DFT-PBEsol gives inverse perovskite Sc<sub>3</sub>InN a unit cell volume of 86.34 Å³ and a number of atoms in the cell of 5. rigid-ion Morse (force field) gives TiSiO<sub>4</sub> (space group C2) a unit cell volume of 452.1 Å³, a number of formula units Z of 4 and a volume per atom of 18.84 Å³. optPBE-vdW gives rhombohedral S (space group R-3) a volume of the unit cell (hexagonal axes) of 451.9 Å³ and a number of atoms in the cell of 18. DFT-HSE06 gives Cs2PdTe2 (space group Immm) a unit cell volume (10 atoms) of 390.7 Å³. EAM (force field) gives TaW (space group P-1) a cell volume (Z = 8) of 269.1 Å³. rev-vdW-DF2 predicts that In<sub>2</sub>AlGa<sub>3</sub>Te<sub>5</sub>Se (space group Cm) has a conventional cell volume (24 atoms) of 756.3 Å³. N12 predicts that Cd<sub>3</sub>Hg<sub>2</sub>Se<sub>3</sub>Te<sub>2</sub> (space group Cm) has a unit-cell volume of 623.8 Å³ and a number of atoms in the cell of 20. optB88-vdW gives B2 ScCu a unit cell volume (2 atoms) of 34.06 Å³. rev-vdW-DF2 predicts that WPtSe<sub>4</sub> (space group Pmn2<sub>1</sub>) has a unit cell volume of 255.7 Å³ and a number of atoms in the cell of 12. bond-order (force field) predicts that wurtzite CdTe has a cell volume (Z = 2) of 136.3 Å³. DFT-PBEsol predicts that Zn<sub>15</sub>PtO<sub>16</sub> (space group Cm) has a unit-cell volume of 759.7 Å³ and a number of atoms in the cell of 64. vdW-DF3-opt2 gives MgScNO (space group Pmma) a cell volume of 98.96 Å³ and a number of atoms in the cell of 8. TPSS predicts that Al2NP (space group R3m) has a unit cell volume (hexagonal axes) of 181.6 Å³, a number of atoms in the cell of 12 and a volume per atom of 15.14 Å³. DFT-PBEsol gives Ga<sub>2</sub>Al<sub>4</sub>PNAs<sub>4</sub> (space group Cm) a unit-cell volume (24 atoms) of 477.0 Å³. DFT-PBEsol predicts that Sr2Sb2O7 (space group Fd-3m) has a conventional cell volume of 1194 Å³, a number of atoms in the cell of 88 and a volume per atom of 13.57 Å³. DFT-r2SCAN gives LiCrTaO<sub>6</sub> (space group P-42<sub>1</sub>m) a cell volume of 190.4 Å³, a number of formula units Z of 2 and a volume per atom of 10.58 Å³. DFT-PBEsol gives FeCo<sub>2</sub>Pt<sub>5</sub>Ni<sub>2</sub> (space group P2/m) a volume of the unit cell (10 atoms) of 130.2 Å³. DFT-r2SCAN gives LiBeH<sub>3</sub> (space group C2/c) a volume of the conventional unit cell (Z = 8) of 311.6 Å³. DFT-PBE gives Zr<sub>3</sub>Ru (space group Pm-3n) a unit cell volume of 159.4 Å³ and a number of atoms in the cell of 8. DFT-HSE06 gives V<sub>4</sub>Pd (space group Fmmm) a cell volume of 268.9 Å³ and a number of atoms in the cell of 20. DFT (LDA) gives B2 IrAl (space group Pm-3m) a unit cell volume of 26.41 Å³ and a number of formula units Z of 1. DFT-PBEsol gives K<sub>2</sub>PdH<sub>4</sub> (space group I4/mmm) a unit cell volume (Z = 2) of 251.1 Å³. PBEsol0 predicts that RbNiBiF<sub>6</sub> (space group P3) has a unit-cell volume of 156.7 Å³ and a number of formula units Z of 1. PET-MAD-S 1.6 (machine-learned potential) gives PbHgSSe (space group P3m1) a unit-cell volume of 391.4 Å³ and a number of atoms in the cell of 12.